DFT results

At the r²SCAN level, Al2ZnAu4Y in R-3m, rhombohedral shows a states at Fermi level with spin-orbit coupling of 0.35 per eV per atom.